Mg9Si5 (P63/m), electrons; r2SCAN with spin–orbit coupling (remark: The undoped crystal's own electrons and holes change the coefficient by 10 μV/K or more up to 10¹⁹ per cm³ at 300 K, up to 10²⁰ at 600 K and up to 10²⁰ at 900 K, and the second set's often at heavier doping and lower temperature too. Those values hang on the gap, and on giving electrons and holes the same relaxation time. r2SCAN usually makes a gap too narrow. HSE06 gives these bands a gap of 0.17 eV); highest power factor over relaxation time (300 K) 14 ×10¹⁰ W/(m K² s); highest power factor over relaxation time (600 K) 36 ×10¹⁰ W/(m K² s); highest power factor over relaxation time (900 K) 56 ×10¹⁰ W/(m K² s)
I4/m Zr5Te4(110) on F-43m AlAs(110); r2SCAN+rVV10 with HSE06 band edges (remark: this method failed a lab check: a barrier's change between two metals on one substrate); electron barrier 0.87 eV; hole barrier 1.11 eV
monoclinic F₆SrZn₂ (#12); DFT (LDA); computed smallest direct gap 4.541 eV
CsHgAl2I8 (P-3); r2SCAN+rVV10 shifted to the HSE06 gap; computed onset above band gap 0.11 eV; onset of direct absorption at 10 per μm 0.81 eV; direct absorption at 589 nm 0.59 per μm
Y6Zn23 (Fm-3m); DFT-r2SCAN; mean Bader basin volume (Y) 17.4 Å³; mean Bader basin volume (Zn) 16.8 Å³
Ba2CuF6 (Cmce); r2SCAN+U; magnetisation 0.086 T
hexagonal Al₃CuGe₂Hf₃ (#189); DFT-r2SCAN; field gradient Vzz (Ge) -5.05 ×10²¹ V/m²; field gradient's asymmetry (Ge) 0.00; quadrupole coupling size (Ge) 23.9 MHz; highest NQR line (Ge) 3.99 MHz
α-AgI₃O₈, Hᵢ; r2SCAN with HSE06 band edges; transition level above valence band (+1/-1) 2.02 eV; transition level below conduction band (+1/-1) 1.71 eV